We ran MACE-MPA-0 (machine-learned potential) on BaPdNiGa in R3m and found that its lowest optical phonon frequency at Γ (imaginary shown as negative) is 40.43 cm⁻¹.
When TiPd6Te in P4/mmm is calculated with r²SCAN, the Vzz(Ti) is 0.29 ×10²¹ V/m², the EFG asymmetry parameter η at the Ti site is 0.00, the Ti quadrupolar coupling constant CQ (absolute value) is 1.71 MHz, the highest ν_NQR(Ti) is 0.366 MHz, the Vzz(Te) is 6.03 ×10²¹ V/m² and the EFG asymmetry parameter η at the Te site is 0.00.
We ran r²SCAN on a dilute Cu solute in Ti3WC4 in Pm-3m and found that its Cu solution energy E_sol is 2.63 eV, its ΔH_sol(Cu) at saturation is 2.63 eV, its Cu solute misfit volume ΔV is 9.3 Å³ and its heat of solution at saturation minus that from the element is 0.00 eV.
We ran PBEsol on VRhSb in F-43m and found that its magnetic moment per atom is 0.33 μB/atom.
We ran r²SCAN on Ti10CoSb5 in I422 and found that its normalized volume derivative of the magnetic moment, (V/M)(dM/dV) is 4.48 and its bulk modulus of elasticity is 124 GPa.
We ran r²SCAN on Sr2GdCu3O7 in Pmmm and found that its ΔHf is -2.05 eV/atom.
We ran HSE06 on ZnFeO(BO3) in Pmc21 and found that its largest absolute integrated magnetization in any Fe atomic sphere is 3.98 Bohr magnetons.
When Rb2CrSnF6 in C2/m is calculated with r²SCAN+U, the calculated direct band gap is 1.91 eV and the bandgap calculated with spin–orbit coupling (SOC) is 1.81 eV.
When Ba3Zn3Bi in P63/m is calculated with r²SCAN, the number of electrons in occupied 5p states per Ba atom is 6.0, the occupied Ba 5p band center relative to the Fermi level is -14.39 eV, the number of electrons in occupied 3d states per Zn atom is 10, the occupied Zn 3d band center relative to the Fermi level is -7.41 eV, the number of electrons in occupied 6s states per Bi atom is 1.9 and the occupied Bi 6s band center relative to the Fermi level is -10.20 eV.
When GaRhS3 in Pnma is calculated with r²SCAN+SOC, the intrinsic charge-carrier density (ni, 900 K) is 1.7e+16 cm⁻³.
When Rh2AuIn in P4/mmm is calculated with r²SCAN, the Rh spin moment magnitude (with SOC) is 0.33 Bohr magnetons and the total spin magnetic moment with spin-orbit coupling is 0.67 μB per formula unit.
We ran r²SCAN+rVV10 on Sr2Sb3 in P21/c and found that its electron effective mass m* is 0.34 m0.
We ran HSE06 on La4PrN5 in Immm (remark: 4f levels left out) and found that its calculated direct band gap is 0.77 eV.
We ran r²SCAN on Ca5LaIn6 in Cmmm and found that its product of resistivity and electron mean free path along the least favourable axis is 21.0 ×10⁻¹⁶ Ω m².
We ran r²SCAN+rVV10 with HSE06 band edges on a tellurium interstitial in LaSb3Te6 in P21/m and found that its trap level Et − Ev (2+/0) is 0.12 eV and its trap depth Ec − Et (2+/0) is 0.71 eV.
When NaIr(SO4)2 in C2/m is calculated with r²SCAN shifted to the HSE06 gap, the RI at 589 nm (vibration direction 32° from a) is 1.76, the nb(589 nm) is 1.79 and the index of refraction at 589 nm for light polarized 30° from the c-axis is 1.79.